Computed values

According to r2SCAN, La3Se4 (I-43d) has a magnetic moment of 0.00 μB per formula unit.